ZrVW2N2 (space group Amm2, No. 38); DFT-HSE06; cell volume (Z = 2): 150.3 Å³; volume per atom: 12.52 Å³
Ti2NbCN2 (space group Imm2, No. 44); DFT-PBEsol; cell volume: 119.1 Å³; number of formula units Z: 2
Hf3Sn2C2 (space group P-3m1, No. 164); DFT-r2SCAN; cell volume: 120.8 Å³; number of atoms in the cell: 7; volume per atom: 17.26 Å³
AuCl (gold monochloride) (space group I4_1/amd, No. 141); r2SCAN+rVV10; cell volume (Z = 8): 388.2 Å³
InGaS2 (space group P-3m1); r2SCAN+rVV10; cell volume: 191.3 Å³; number of atoms in the cell: 8
BiAuSCl2 (space group Cmcm, No. 63); r2SCAN+rVV10; cell volume (20 atoms): 478.6 Å³
TiPdAl (space group P6_3/mmc, No. 194); EAM (force field); cell volume (Z = 2): 102.0 Å³
ZrPtSe2Te2 (space group P3m1, No. 156); r2SCAN+rVV10; cell volume (Z = 1): 155.0 Å³
La2MnPdO6 (space group P2_1/c, No. 14); r2SCAN+U; cell volume (Z = 2): 251.4 Å³
Hf2GeSiO8 (space group C2/m, No. 12); DFT (LDA); cell volume: 247.0 Å³; number of formula units Z: 2; volume per atom: 10.29 Å³
ZrN (zirconium mononitride) (space group P6_3/mmc, No. 194); AM05; cell volume: 48.99 Å³; number of formula units Z: 2; volume per atom: 12.25 Å³
CuF (cuprous fluoride) (space group F-43m, No. 216); rev-vdW-DF2; cell volume (Z = 4): 113.0 Å³; volume per atom: 14.12 Å³
Sc5Co4Pd (space group P4/mmm, No. 123); DFT-PBEsol; cell volume (10 atoms): 150.1 Å³
V2NbMoO8 (space group Pm); DFT-PBE; cell volume: 131.7 Å³; number of formula units Z: 1
BaSrZr2O6 (space group P4/mmm, No. 123); MACE-MPA-0 (machine-learned potential); cell volume: 151.0 Å³; number of atoms in the cell: 10; volume per atom: 15.10 Å³
BiW3O9 (space group P6/mmm, No. 191); DFT-r2SCAN; cell volume: 179.7 Å³; number of formula units Z: 1; volume per atom: 13.82 Å³
Li3BiF6 (space group P63/m); HSEsol; cell volume (20 atoms): 239.0 Å³
Eu2Ag2Al (space group Immm, No. 71); SevenNet-0 (machine-learned potential); cell volume (10 atoms): 261.2 Å³
Al4BNPAs3 (space group Cm); PET-MAD-S 1.6 (machine-learned potential); cell volume: 360.2 Å³; number of atoms in the cell: 20; volume per atom: 18.01 Å³
V2Ni8AlGa (space group P-1, No. 2); DFT-HSE06; cell volume: 134.2 Å³; number of formula units Z: 1
La2Zn6Sn3 (space group P-62m, No. 189); PET-OMat-S (machine-learned potential); cell volume: 246.9 Å³; number of atoms in the cell: 11
In3GaPSb3 (space group Pmm2, No. 25); DFT-PBEsol; cell volume (8 atoms): 245.1 Å³; volume per atom: 30.64 Å³
Nb2CSn MAX phase; DFT-PBEsol; cell volume: 124.4 Å³; number of formula units Z: 2; volume per atom: 15.55 Å³
VReSb4 (space group Cm); AM05; cell volume: 248.4 Å³; number of formula units Z: 2